tetragonal Pd₂PtZn₃ in P4/mmm was studied in r2SCAN, where its absorption cross section per unit volume of a small sphere in water from 400 to 700 nm equals 23 μm²/μm³ and its absorption cross section per unit volume of a small sphere in water from 700 to 1350 nm equals 5.5 μm²/μm³.
Within r2SCAN+rVV10, Ba/Se site exchange in monoclinic BaSe₂ (barium diselenide) in C2/c (charge: 0) (remark: ends as another defect, in which an exchanged atom lies far from the site that it was given) is found to have a ΔE for site exchange of a nearby atom pair of 3.38 eV.
Within PBEsol, Na_Sn in Cu3Au-type Ni₃Sn (1 out of 8) is found to have a ΔE_sub of 3.26 eV.
Holes in monoclinic CaGaSbO₅ in C2/c was studied in r2SCAN + spin-orbit coupling, where its thermopower at 300 K for a doping level of 1e+18 cm⁻³ equals 668 μV K⁻¹, its thermopower at 300 K for a doping level of 1e+19 cm⁻³ equals 470 μV K⁻¹, its thermopower at 300 K for a doping level of 1e+20 cm⁻³ equals 277 μV K⁻¹ and its thermopower at 300 K for a doping level of 1e+21 cm⁻³ equals 120 μV K⁻¹.